First-principles data

According to r²SCAN+rVV10, C5H4ClN3O2 (Pnma, orthorhombic) has an electron m* (∥ a) of 3.3 m0, an electron effective mass along the c axis of 6.7 m0 and an electron effective mass along b of 10 m0.
At the DFT (r2SCAN) level, Co4Zn3 (I4/mmm, tetragonal) shows a partial DOS of Co 3d states at E_F per eV and Co atom of 0.63 and a partial DOS of Zn 3d states at E_F per eV and Zn atom of 0.010.
According to DFT (r2SCAN), CsRb2HgH5 (I4/mcm, tetragonal) has an E_f of -0.22 eV/atom.
At the DFT (r2SCAN) level, the 119Sn Mössbauer spectrum of Nb12CuSn3 (Pmmm, orthorhombic) shows a mean IS (vs. CaSnO3 or SnO2) of 1.42 mm/s.
At the PET-MAD-S 1.6+D3(BJ) (machine-learned potential) level, ZrSnS4 (P-4m2, tetragonal) (-2% [001] uniaxial strain) shows a strain-induced change in total energy of 1.501 meV/atom and a uniaxial stress (tension positive) of -1.002 GPa.
According to r²SCAN+rVV10, CsNaPtBi2 (Cmcm, orthorhombic) has a V_zz(Cs) of 2.55 ×10²¹ V/m², an asymmetry parameter η of the Cs EFG tensor of 0.33, an unsigned quadrupole coupling constant (QCC) of Cs of 0.211 MHz, a highest zero-field quadrupole resonance frequency of the Cs nuclei of 0.045 MHz, a V_zz(Na) of 1.10 ×10²¹ V/m² and an asymmetry parameter η of the Na EFG tensor of 0.30.
At the DFT (r2SCAN) level, ZnMo2O7 (P21) shows a mean Bader effective charge Q_B of Zn of 1.43 e, a mean Bader effective charge Q_B of Mo of 2.76 e and a mean Bader effective charge Q_B of O of -0.99 e.
At the DFT (r2SCAN) level, CaMgV4O10 (Amm2) shows a highest spin moment of any atom of 0.786 μ_B.
According to r²SCAN with spin–orbit coupling, Sr5Si3 (I4/mcm, tetragonal) (remark: The undoped crystal's own electrons and holes change the coefficient by 10 μV/K or more up to 10²¹ per cm³ at 300 K, up to 10²¹ at 600 K and up to 10²¹ at 900 K, and the second set's often at heavier doping and lower temperature too. Those values hang on the overlap, and on giving electrons and holes the same relaxation time. r2SCAN can close a real gap. HSE06 gives these bands no gap) has an intrinsic thermopower at 300 K of 11 μV/K, an intrinsic thermopower at 600 K of 10 μV/K and an intrinsic thermopower at 900 K of 0 μV/K.
According to DFT (r2SCAN), Hf5TaN6 (C2/m) has a 5d-projected electron count per Hf site in the occupied bands of 2.4, a normalized first moment of the occupied Hf 5d projected density of states about E_F of -5.02 eV, a 5d-projected electron count per Ta site in the occupied bands of 3.5, a normalized first moment of the occupied Ta 5d projected density of states about E_F of -3.86 eV, a 2p-projected electron count per N site in the occupied bands of 4.1 and a normalized first moment of the occupied N 2p projected density of states about E_F of -6.13 eV.
At the DFT (r2SCAN) level, Ir3Cd7 (Im-3m, cubic) (-1% (111) biaxial strain) shows a volume per atom of 20.9 A^3/atom.
At the DFT (r2SCAN) level, Ca3Pb(CO3)4 (R32, rhombohedral) shows a mean Bader effective charge Q_B of Ca of 1.67 e, a mean Bader effective charge Q_B of Pb of 1.53 e, a mean Bader effective charge Q_B of C of 2.37 e and a mean Bader effective charge Q_B of O of -1.34 e.
According to DFT (r2SCAN), Ti3SnH (Pm-3m, cubic) has a 1s-projected electron count per H site in the occupied bands of 1.2 and a normalized first moment of the occupied H 1s projected density of states about E_F of -6.73 eV.
At the DFT (LDA) level, B7P2As3Sb2 (R3m, rhombohedral) (+1.2% (11-20) biaxial strain) shows a calculated direct gap E_g,dir of 1.256 eV.
According to hybrid DFT (HSE06), a Sr atom occupying an Ag lattice site (SrAg) in triclinic Ag2Mo2O7 (2i site at (0.23, 0.73, 0.54)) (remark: further charges may be stable) has a (+/0) donor level above the valence band of 2.61 eV and a (+/0) donor level below the conduction band of 0.47 eV.
At the r²SCAN+rVV10 level, amorphous Ge32Sn11Se29Te28 (remark: a learned potential made the glass; this method failed its lab check; its conductivities tend to be low) shows a κ_AF at 600 K of 0.162 W/mK.